{"formula": "monoclinic Sr2NbN3", "sg": "C2/c", "xc": "r2SCAN+rVV10", "highest AO figure of merit for longitudinal acoustic waves [10⁻¹⁵ s³/kg]": 5.93, "max. Brillouin FOM (n⁷p²/ρv) [10⁻⁹ m² s/kg]": 525, "pressure dependence of the mean index of refraction d⟨n⟩/dP [10⁻³ per GPa]": 5.62, "highest photoelastic stress coefficient [per TPa]": 10.14}